r²SCAN run on TaRu16Si15 (Fm-3m) finished: min. plasma freq. over all directions = 3.90 eV, maximum plasma frequency over all directions = 3.90 eV, ωp (E ∥ a) = 3.90 eV, plasma energy along the b direction = 3.90 eV, unscreened plasma frequency along c = 3.90 eV, √⟨v_F²⟩ = 7.48 10⁵ m/s